1. Pd4SnSi3 in Pm: r²SCAN plasma frequency 5.24 eV, root-mean-square Fermi velocity 8.12 ×10⁵ m/s, ρ·λ 15.0 ×10⁻¹⁶ Ω m², smallest principal plasma frequency 4.67 eV, largest intraband plasma frequency 5.72 eV, resistivity–mean free path product along the best axis 12.2 ×10⁻¹⁶ Ω m²
2. Ti2CrPtN in P4/mmm: r²SCAN mean Ti Bader volume 9.2 Å^3, mean Cr Bader volume 10.7 Å^3, mean Pt Bader volume 26.2 Å^3, mean N Bader volume 10.2 Å^3
3. zinc gallium telluride in P-42m, n-type carriers: r²SCAN + spin-orbit coupling (remark: The undoped crystal's own electrons and holes change the coefficient by 10 μV/K or more up to 10¹⁸ per cm³ at 900 K, and the second set's often at heavier doping and lower temperature too. Those values hang on the gap, and on giving electrons and holes the same relaxation time. r2SCAN usually makes a gap too narrow. HSE06 gives these bands a gap of 1.08 eV) peak relaxation-time-normalized power factor at 300 K 6.6 ×10¹⁰ W/(m K² s), peak relaxation-time-normalized power factor at 600 K 20 ×10¹⁰ W/(m K² s), peak relaxation-time-normalized power factor at 900 K 38 ×10¹⁰ W/(m K² s)
4. AlInSbBi in Pmm2: r²SCAN lowest Γ-point phonon frequency excluding acoustic modes (imaginary reported as negative) 42.47 cm-1
5. Pb2OPo in P4/nmm: r²SCAN atomic volume 28 Å^3/atom
6. Ni3Tl2SeS in R3m, on the lattice of Pd3Tl2SeS: MACE-MPA-0 (machine-learned potential) G_H 8.63 GPa, Hill-averaged Young's modulus 21.92 GPa, C11 25.65 GPa, C12 12.33 GPa, C13 10.39 GPa, C33 25.23 GPa
7. AgAu2F8 in P21/c: r²SCAN B_0 24 GPa
8. aluminum antimonide (110)/V2Ga5 interface: r²SCAN interfacial energy γ 1.53 J m-2
9. Bi2InS4 in Pbam: HSE06 calculated fundamental gap including spin–orbit effects 0.00 eV
10. ScGaAl2N4 in Pm: PET-OMat-S+D3(BJ) (machine-learned potential) E_f -1.3 eV atom⁻¹
11. CsVMoF6 in Imma: r²SCAN+U electron effective mass along [010] 0.61 m₀, effective mass of electrons along the crystallographic a axis 8.0 m₀, electron effective mass along c 18 m₀
12. CuAlSeS in I212121, point defect N_Se, at the allowed chemical potentials that minimize its formation energy: r²SCAN with HSE06 band edges (remark: further charges may be stable) defect formation energy at mid-gap 1.50 eV
13. magnesium hexafluorostannate in C2/m: r²SCAN calculated E_gap 6.2 eV
14. CdZnSbAs in P21/c: AMSET without the carriers' screening of phonons (r²SCAN's bands fitted to HSE06's, with spin-orbit coupling) hole mobility at 600 K (AMSET) 71 cm²/Vs, peak thermoelectric power factor (PF) for holes calculated with AMSET at 600 K 25.6 μW/(cm K²), p-type Seebeck coefficient S (10¹⁹ cm⁻³, 600 K, AMSET) 335 μV K⁻¹, ZT_max (p-type, T = 600 K, κ_ph assumed) 0.80, hole mobility μ_h at 600 K along the second-highest-mobility axis (AMSET) 69 cm²/Vs, hole POP scattering rate at 600 K (undoped crystal) 51.1 per ps
15. amorphous 68.1Al2O3–23.5HfO2–8.4ZrO2 (mol%): r²SCAN+rVV10 (remark: a learned potential made the glass) mass per unit volume 4.412 g cm⁻³, Young modulus 155.279 GPa, average cation coordination number 4.948, mean bond length 1.887 Å, formation energy -3.318 eV atom⁻¹
16. Ca(PF6)F in P-1: HSE06 calculated smallest direct gap 9.77 eV, calculated fundamental gap including spin–orbit effects 9.77 eV
17. Ir4N in Pm-3m: vdW-DF-cx lowest Γ-point phonon frequency excluding acoustic modes (imaginary reported as negative) -333.0 cm-1
18. C12H20F2GeN2O2 in C2/c: r²SCAN+rVV10 m_h* (∥ b) 4.3 m₀, effective mass of holes in the c direction 4.7 m₀
19. Bi4GeS7 in P-3m1: r²SCAN+rVV10 valence-band hole effective mass within the ab plane 0.92 m₀, effective mass of holes in the c direction 1.1 m₀
20. BiSF in Pnma: r²SCAN+rVV10 d_NN(Bi–F) 2.41 Å, d_NN(Bi–S) 2.66 Å
21. film of dimolybdenum nitride (100) on tungsten carbide (10-10): r²SCAN+rVV10 interfacial work of separation 5.97 J m-2, shortest interatomic distance across the interface 2.15 Å, contact potential difference (CPD) -1.49 eV
22. MoMn3N in Pm-3m: r²SCAN mean Bader charge on molybdenum atoms -0.15 e, mean Bader charge on manganese atoms 0.57 e, mean Bader charge on nitrogen atoms -1.58 e
23. Zn3BeTe4 in P-43m: r²SCAN+rVV10 elastic stiffness C11 79.3 GPa, elastic stiffness C12 41.5 GPa, elastic stiffness C44 37.4 GPa
24. HfIr2In in I4/mmm: GGA-PBEsol lowest Γ-point phonon frequency excluding acoustic modes (imaginary reported as negative) 119.3 cm-1, basal-plane resistivity due to electron-phonon scattering at 300 K 29.83 μΩ·cm, phonon-limited resistivity along the c axis at 300 K 2.959 μΩ·cm, electron-phonon coupling parameter 0.167, electron MFP at 300 K 23.00 nm
25. Tl3Mn2CrS6 in C2/m: r²SCAN thallium 6s occupation number per atom 1.8, E_F-referenced center of mass of the occupied Tl 6s partial DOS -5.19 eV, thallium 6p occupation number per atom 1.1, manganese 3d occupation number per atom 5.2, E_F-referenced center of mass of the occupied Mn 3d partial DOS -3.54 eV, chromium 3d occupation number per atom 4.7
26. Hf3Te2 in I4/mmm: HSE06+D3(BJ) lowest Γ-point phonon frequency excluding acoustic modes (imaginary reported as negative) 70.37 cm-1
27. YMgPt4Ga2 in R-3m: r²SCAN d_NN(Mg–Pt) 2.54 Å, d_NN(Pt–Ga) 2.56 Å, d_NN(Y–Pt) 3.01 Å
28. SrMgO2 in P4/nmm: optB88-vdW calculated E_gap 3.3 eV
29. double perovskite La2CoIrO6: r²SCAN+U d_NN(Ir–O) 1.99 Å, d_NN(Co–O) 2.05 Å, d_NN(La–O) 2.41 Å
30. C11H12Br2N2Pd in P-1: r²SCAN+rVV10 effective mass of electrons 8.10 m₀
31. 2H-copper indium oxide in P63/mmc: r²SCAN B_0 140 GPa
32. RbSnH in P21/m: r²SCAN+rVV10 atomic volume 30 Å^3/atom